DFT results

We ran DFT-r2SCAN on RuSeS (#198) and found that its average on-site force constant of Ru is 292 N/m, its average on-site force constant of Se is 232 N/m and its average on-site force constant of S is 214 N/m.

When Gd2O2Se (#164) is calculated with DFT-r2SCAN, the average on-site force constant of Gd is 198 N/m, the average on-site force constant of O is 148 N/m and the average on-site force constant of Se is 109 N/m.

When SrGeV2O8 (C2/c) is calculated with DFT-r2SCAN, the average on-site force constant of Sr is 90 N/m, the average on-site force constant of Ge is 394 N/m, the average on-site force constant of V is 811 N/m and the average on-site force constant of O is 265 N/m.

When Cr5CuSe8 (#216) is calculated with DFT-r2SCAN, the average on-site force constant of Cu is 71 N/m, the average on-site force constant of Cr is 145 N/m and the average on-site force constant of Se is 123 N/m.

We ran r²SCAN+U on FeLi4SbO6 (#5) and found that its average on-site force constant of Li is 49 N/m, its average on-site force constant of Fe is 273 N/m, its average on-site force constant of Sb is 629 N/m and its average on-site force constant of O is 200 N/m.

We ran r²SCAN+rVV10 on AgCs2Cl3 (#62) and found that its average on-site force constant of Cs is 32 N/m, its average on-site force constant of Ag is 44 N/m and its average on-site force constant of Cl is 43 N/m.

When AlSiS3 (#162) is calculated with r²SCAN+rVV10, the average on-site force constant of Al is 123 N/m, the average on-site force constant of Si is 331 N/m and the average on-site force constant of S is 160 N/m.

We ran r²SCAN+U on CoRb2F6 (#225) and found that its average on-site force constant of Rb is 37 N/m, its average on-site force constant of Co is 737 N/m and its average on-site force constant of F is 139 N/m.

We ran r²SCAN+rVV10 on MoWTe3Se (#156) and found that its average on-site force constant of W is 299 N/m, its average on-site force constant of Mo is 283 N/m, its average on-site force constant of Te is 174 N/m and its average on-site force constant of Se is 176 N/m.

We ran r²SCAN+rVV10 on hexagonal BaCl2 and found that its average on-site force constant of Ba is 74 N/m and its average on-site force constant of Cl is 49 N/m.

When CdSnSb2 (I-42d) is calculated with r²SCAN+rVV10, the average on-site force constant of Cd is 80 N/m, the average on-site force constant of Sn is 134 N/m and the average on-site force constant of Sb is 124 N/m.

We ran r²SCAN+rVV10 on Ca2SnI6 (P-31m) and found that its average on-site force constant of Ca is 68 N/m, its average on-site force constant of Sn is 57 N/m and its average on-site force constant of I is 45 N/m.

We ran DFT-r2SCAN on MnBaPF (#129) and found that its average on-site force constant of Ba is 97 N/m, its average on-site force constant of Mn is 111 N/m, its average on-site force constant of P is 113 N/m and its average on-site force constant of F is 65 N/m.

When Hf3Ge (#86) is calculated with DFT-r2SCAN, the average on-site force constant of Hf is 142 N/m and the average on-site force constant of Ge is 170 N/m.

We ran DFT-r2SCAN on MnP-type ZrTe (Pnma) and found that its average on-site force constant of Zr is 136 N/m and its average on-site force constant of Te is 133 N/m.

We ran DFT-r2SCAN on 6H-MgRbH3 and found that its average on-site force constant of Rb is 46 N/m, its average on-site force constant of Mg is 104 N/m and its average on-site force constant of H is 46 N/m.

We ran DFT-r2SCAN on ZrScCuS4 (#74) and found that its average on-site force constant of Cu is 61 N/m, its average on-site force constant of Sc is 139 N/m, its average on-site force constant of Zr is 162 N/m and its average on-site force constant of S is 130 N/m.

When Zr3Sr2O8 (#12) is calculated with DFT-r2SCAN, the average on-site force constant of Sr is 122 N/m, the average on-site force constant of Zr is 367 N/m and the average on-site force constant of O is 182 N/m.

We ran DFT-r2SCAN on IrCaTeO6 (#163) and found that its average on-site force constant of Ca is 104 N/m, its average on-site force constant of Ir is 681 N/m, its average on-site force constant of Te is 632 N/m and its average on-site force constant of O is 230 N/m.

When AlInBaF6 (#156) is calculated with DFT-r2SCAN, the average on-site force constant of Ba is 71 N/m, the average on-site force constant of In is 49 N/m, the average on-site force constant of Al is 380 N/m and the average on-site force constant of F is 112 N/m.

When CaAl2O7B2 (#167) is calculated with DFT-r2SCAN, the average on-site force constant of Ca is 128 N/m, the average on-site force constant of Al is 473 N/m, the average on-site force constant of B is 652 N/m and the average on-site force constant of O is 369 N/m.

We ran DFT-r2SCAN on AuCuBa2O4 (#123) and found that its average on-site force constant of Ba is 104 N/m, its average on-site force constant of Cu is 205 N/m, its average on-site force constant of Au is 228 N/m and its average on-site force constant of O is 119 N/m.

We ran DFT-r2SCAN on SnZnBi2O6 (#14) and found that its average on-site force constant of Bi is 176 N/m, its average on-site force constant of Zn is 104 N/m, its average on-site force constant of Sn is 393 N/m and its average on-site force constant of O is 144 N/m.

We ran DFT-r2SCAN on Al4Co5Si (#123) and found that its average on-site force constant of Co is 192 N/m, its average on-site force constant of Al is 185 N/m and its average on-site force constant of Si is 175 N/m.

We ran r²SCAN+rVV10 on ZnAg2SiTe4 (#121) and found that its average on-site force constant of Ag is 60 N/m, its average on-site force constant of Zn is 71 N/m, its average on-site force constant of Si is 166 N/m and its average on-site force constant of Te is 120 N/m.

We ran r²SCAN+rVV10 on ordered Mg0.25Cd0.75Te (#215) and found that its average on-site force constant of Mg is 81 N/m, its average on-site force constant of Cd is 76 N/m and its average on-site force constant of Te is 103 N/m.

We ran DFT-r2SCAN on CaZn2(O2)(PO4)2 (C2/c) and found that its average on-site force constant of Ca is 122 N/m, its average on-site force constant of Zn is 188 N/m, its average on-site force constant of P is 1023 N/m and its average on-site force constant of O is 361 N/m.

We ran r²SCAN+U on MoSnGaO6 (#102) and found that its average on-site force constant of Ga is 239 N/m, its average on-site force constant of Sn is 410 N/m, its average on-site force constant of Mo is 498 N/m and its average on-site force constant of O is 237 N/m.

We ran DFT-r2SCAN on V3B4 (#71) and found that its average on-site force constant of V is 307 N/m and its average on-site force constant of B is 288 N/m.

We ran r²SCAN+U on BiVO5P (#2) and found that its average on-site force constant of Bi is 216 N/m, its average on-site force constant of V is 220 N/m, its average on-site force constant of P is 962 N/m and its average on-site force constant of O is 294 N/m.

When V4Cs2O9 (#84) is calculated with r²SCAN+U, the average on-site force constant of Cs is 29 N/m, the average on-site force constant of V is 570 N/m and the average on-site force constant of O is 245 N/m.

When PdCsTe (#12) is calculated with r²SCAN+rVV10, the average on-site force constant of Cs is 24 N/m, the average on-site force constant of Pd is 116 N/m and the average on-site force constant of Te is 97 N/m.